Calculated properties

Compound & Symmetry & Theory & Result \\
\hline
Mg4IrPdSi2 & P-6m2 & DFT (r2SCAN) & vib. entropy (50 K) 13.6 J/(mol K); vib. entropy (100 K) 57.6 J/(mol K); vib. entropy (200 K) 147.2 J/(mol K); vib. entropy (298 K) 214.4 J/(mol K); vib. entropy (600 K) 346.4 J/(mol K); vib. entropy (1000 K) 446.4 J/(mol K) \\
Co(C2H8N2)(C2O4) & P-1 & r2SCAN+rVV10 & CV at 50 K 32 J/(mol K); CV at 100 K 86 J/(mol K); CV at 200 K 150 J/(mol K); CV at 298 K 196 J/(mol K); CV at 600 K 300 J/(mol K); CV at 1000 K 370 J/(mol K) \\
Ti3VGa2N2 & P3m1 & DFT (r2SCAN) & energy above the convex hull 24 meV per atom; cohesive energy Ec 5.46 eV/atom; D(EF) 0.38 per eV per atom; γ_bare 7.20 mJ/(mol K²); ρ 5.97 g/cc \\
MoCoSi & Pnma & DFT (r2SCAN) & energy above the convex hull 19 meV per atom; cohesive energy Ec 5.41 eV/atom; D(EF) 0.52 per eV per atom; γ_bare 3.66 mJ/(mol K²); ρ 8.13 g/cc \\